Compound	Symmetry	System	Theory	Remark	Result
amorphous Ta2O5-Y2O3-SiO2 (31.9 mol% SiO2 and 18.5 mol% Y2O3, balance Ta2O5)	-	-	r2SCAN+rVV10	a learned potential made the glass; this method failed its lab check; its conductivities tend to be low	AF thermal conductivity at 100 K 0.345 W m⁻¹ K⁻¹; AF thermal conductivity at 150 K 0.453 W m⁻¹ K⁻¹; AF thermal conductivity at 200 K 0.529 W m⁻¹ K⁻¹; AF thermal conductivity at 250 K 0.585 W m⁻¹ K⁻¹; AF thermal conductivity at 400 K 0.683 W m⁻¹ K⁻¹; AF thermal conductivity at 500 K 0.717 W m⁻¹ K⁻¹
CoPSe	P21/c	-	r²SCAN	-	∂Eg/∂p 1.6 meV/GPa; calculated V(dE_g/dV) -0.23 eV; calculated hydrostatic deformation potential of the lowest direct gap (dE/d ln V) -0.74 eV; bulk modulus (K) 139 GPa
trigonal BaBPO5	P3221, no. 154	oxygen-site vacancy (V_{O}), Wyckoff site 3b, x = 0.96, y = 0, z = 1/6, optimal growth conditions for forming the defect	r2SCAN with HSE06 band edges	further charges may be stable	formation energy (charge +2, Fermi level at VBM) -4.42 eV; formation energy (charge +1, Fermi level at VBM) -0.33 eV; formation energy (charge 0, Fermi level at VBM) 2.77 eV
orthorhombic Ni5Sn	Cmmm, no. 65	-	LDA	-	formation energy -0.1 eV/atom
trigonal ZnMnIrO6	P-31c, no. 163	-	r2SCAN+U	-	maximum phonon frequency 714 cm^-1; ⟨ωph⟩ 392 cm^-1; Debye temperature θD from the average phonon frequency 753 K; widest gap in the phonon density of states 47 cm^-1; zero-point energy 73.0 meV per atom; heat capacity per unit mass at constant volume and 298 K 0.401 J/(g K)
tetragonal MnWO4	I-4m2, no. 119	-	HSE06	-	calculated bandgap 0.4 eV
MgRu5	C2/m	-	r²SCAN	-	mean atomic volume 14 Å3/atom
TlNdSe2	R-3m	-	r2SCAN+rVV10	-	phonon contribution to the Helmholtz free energy (T = 50 K) 16 meV per atom; phonon contribution to the Helmholtz free energy (T = 100 K) 8 meV per atom; phonon contribution to the Helmholtz free energy (T = 200 K) -23 meV per atom; phonon contribution to the Helmholtz free energy (T = 298 K) -67 meV per atom; phonon contribution to the Helmholtz free energy (T = 600 K) -244 meV per atom; phonon contribution to the Helmholtz free energy (T = 1000 K) -540 meV per atom
CaUO4	R-3m	-	r²SCAN	-	maximum phonon frequency 757 cm^-1; frequency of the uppermost LO branch as q → 0 757 cm^-1; ⟨ωph⟩ 339 cm^-1; Debye temperature θD from the average phonon frequency 650 K; widest gap in the phonon density of states 0 cm^-1; zero-point energy 63.0 meV per atom
orthorhombic YbAcON	Pca21, no. 29	-	r2SCAN shifted to the HSE06 gap	-	calculated absorption edge offset above Eg 0.03 eV; optical absorption edge at 10 μm⁻¹ (direct transitions only) 1.20 eV; direct-transition absorption coefficient α(589 nm) 31 per μm; theoretical maximum power conversion efficiency of a 0.5 μm thick solar cell from direct absorption 26.9 %
hexagonal YRh3Cu2	P6/mmm, no. 191	-	r²SCAN	-	ε1 at 633 nm -13; imaginary permittivity ε″ at 633 nm 25
β-Al0.25In0.5Ga1.25O3/β-In0.5Ga1.5O3, strained to β-Al0.25In0.5Ga1.25O3 (001)	-	-	a dielectric-dependent hybrid+SOC	this method failed a lab check: barrier for holes	band offset VBM(β-Al0.25In0.5Ga1.25O3) − VBM(β-In0.5Ga1.5O3) 0.073 eV
triclinic BaV8O21	P-1, no. 2	gadolinium substitutional on barium (Gd_{Ba})	r2SCAN with HSE06 band edges	further charges may be stable; 4f levels left out	donor level (0/+) below Ec 0.05 eV
ZrSn2O6	P-31m	-	HSE06	-	high-frequency dielectric constant 4.10; index of refraction 2.02; optical birefringence 0.062; normal-incidence reflectance below the band gap 0.115; electronic polarizability αe 13.3 Å³ per formula unit
tetragonal NaCdPSe4	I-4, no. 82	-	r2SCAN+rVV10	-	hull distance 81 meV per atom; atomisation energy per atom 2.93 eV/atom; crystallographic density Dx 3.85 g cm⁻³
triclinic C6H8N2O6	P-1, no. 2	-	r2SCAN+SOC	-	spin splitting ΔEVB 0.00 meV; valence-band spin-splitting constant 0.00 eV Å; spin splitting ΔCB 0.00 meV; k-linear conduction-band spin-splitting coefficient 0.00 eV Å
BaSr2Sc2O6	I4/mmm	electrons	HSE06+SOC	-	absolute Seebeck coefficient S(T = 300 K) at doping level N = 1e+18 cm⁻³ -540 μV K⁻¹; absolute Seebeck coefficient S(T = 300 K) at doping level N = 1e+19 cm⁻³ -342 μV K⁻¹; absolute Seebeck coefficient S(T = 300 K) at doping level N = 1e+20 cm⁻³ -146 μV K⁻¹; absolute Seebeck coefficient S(T = 300 K) at doping level N = 1e+21 cm⁻³ -20 μV K⁻¹
AlBiS2	P2/c	-	HSE06	-	calculated bandgap 0.0 eV
RuAl(110) on a TiSi2(001) (C54 type) substrate	-	-	r2SCAN+rVV10	-	metal–substrate distance 2.08 Å
orthorhombic VO	Pmmn, no. 59	-	r2SCAN+U	without scattering by spins	κph,a (300 K, r2SCAN+U BTE) 73.61 W m⁻¹ K⁻¹; lattice thermal conductivity along the b axis at room temperature (BTE, r2SCAN+U) 62.34 W m⁻¹ K⁻¹; c-axis lattice thermal conductivity at room temperature from the Boltzmann transport equation with r2SCAN+U 55.59 W m⁻¹ K⁻¹; phonon thermal conductivity κph in the direction where it is highest, from the Boltzmann equation with r2SCAN+U at room temperature 73.61 W m⁻¹ K⁻¹; κl,avg (300 K, isotopically pure, BTE, r²SCAN+U) 63.89 W m⁻¹ K⁻¹
orthorhombic ScHf6Zr	Amm2, no. 38	-	r²SCAN	-	ε1 at 633 nm 4.6; imaginary permittivity ε″ at 633 nm 22
hexagonal Ca5La	P-6m2, no. 187	-	r²SCAN	-	Ca 3d contribution to N(EF) in states per eV per Ca atom 0.31; La 5d contribution to N(EF) in states per eV per La atom 0.45; La 4f contribution to N(EF) in states per eV per La atom 0.042
tetragonal SrLaGaO4	I4mm, no. 107	-	r²SCAN	signs depend on the cell's orientation	e15 0.49 C/m²; e31 0.38 C/m²; e33 -1.59 C/m²
monoclinic Mg2PdF8	C2/m, no. 12	evaluated at temperature T = 600 K	r²SCAN	-	frequency at 50% cumulative lattice thermal conductivity 61 cm^-1; frequency at 90% cumulative lattice thermal conductivity 239 cm^-1